Computed values

## HgZn2Te3 (space group Imm2, #44)
r²SCAN results
net magnetisation: 0.00 μB per formula unit

## FeRuZn6 (space group Cmcm, #63)
GGA-PBEsol results
net magnetisation: 0.00 μB per formula unit

## Ra3PbO (space group Pm-3m)
r²SCAN results
net magnetisation: 0.00 μB per formula unit

## Tl2TcCl4F2 (space group C2/m)
r²SCAN+rVV10 results
net magnetisation: 0.00 μB per formula unit

## Bi12TiO20 (space group I23, #197)
r²SCAN results
net magnetisation: 0.00 μB per formula unit

## AgGaS2 (space group R-3m)
r²SCAN results
net magnetisation: 0.00 μB per formula unit

## Zr3OsPt2Sn3 (space group P-62m, #189)
GGA-PBE results
net magnetisation: 0.00 μB per formula unit

## IrSeBr (space group Pnma, #62)
r²SCAN+rVV10 results
net magnetisation: 0.00 μB per formula unit

## monazite-type CaSO4 (space group P21/c)
r²SCAN results
net magnetisation: 0.00 μB per formula unit

## AcCuO3 (space group Pm-3m, #221)
r²SCAN results
net magnetisation: 0.00 μB per formula unit

## HgTa2S4 (space group P2/c, #13)
r²SCAN+rVV10 results
remark: the magnetic order is undecided
net magnetisation: 0.76 μB per formula unit

## Bi14WO24 (space group P1, #1)
r²SCANh results
net magnetisation: 0.00 μB per formula unit

## VRuTaO6 (space group P42nm)
HSE06 results
remark: doubtful
net magnetisation: 0.00 μB per formula unit

## TaCoNi2 (space group Ama2)
r²SCAN results
net magnetisation: 0.00 μB per formula unit

## Rb2Cu(SO4)2·6H2O (space group P21/c)
r²SCAN results
net magnetisation: 1.00 μB per formula unit

## Ta2Os5AlB2 (space group P4/mbm)
GGA-PBE results
net magnetisation: 0.00 μB per formula unit

## 1T-VCl2
LDA+U results
remark: not the ground state
net magnetisation: 3.0 μB per formula unit

## PrGa2Al2 (space group I4/mmm)
GGA-PBE results
remark: other calculations of this phase find no net moment
net magnetisation: 2.41 μB per formula unit

## Li2RhIr (space group P-3m1, #164)
r²SCAN results
remark: the magnetic order is undecided
net magnetisation: 0.26 μB per formula unit

## CuAlOSe (space group P4/nmm)
HSE06 results
net magnetisation: 0.00 μB per formula unit

## Tl2AgCuF6 (space group Fm-3m)
r²SCAN+rVV10 results
net magnetisation: 0.00 μB per formula unit

## Mn2Zn5Ga (space group Pbam, #55)
r²SCAN results
remark: other calculations of this phase find no net moment
net magnetisation: 6.11 μB per formula unit

## TiCoAl2 (space group Fm-3m, #225)
GGA-PBE results
remark: another spin order may be lower
net magnetisation: 1.42 μB per formula unit

## Cr2TaWN4 (space group P3, #143)
v2-sregTM results
remark: another spin order may be lower
net magnetisation: 1.97 μB per formula unit

## SmO2 (space group C2/m)
PBEsol+SOC results
remark: other calculations of this phase find no net moment
net magnetisation: 4.96 μB per formula unit

## Mn2Fe5Co (space group Amm2, #38)
GGA-PBEsol results
remark: another spin order may be lower
net magnetisation: 14.97 μB per formula unit

## HgCdP4 (space group Pc, #7)
r²SCAN+rVV10 results
net magnetisation: 0.00 μB per formula unit

## Cs2NaSbBr6 (space group Fm-3m, #225)
HSEsol results
net magnetisation: 0.00 μB per formula unit

## Li3Hf2ZrIr3Si3 (space group P3m1, #156)
r²SCAN results
net magnetisation: 0.00 μB per formula unit

## NaAlS2 (space group R-3m, #166)
r²SCAN results
net magnetisation: 0.00 μB per formula unit

## Cs3MnCl5 (space group P63/mcm)
r²SCAN+rVV10 results
net magnetisation: 0.00 μB per formula unit

## NbReSe2Te2 (space group P3m1, #156)
LDA results
net magnetisation: 0.00 μB per formula unit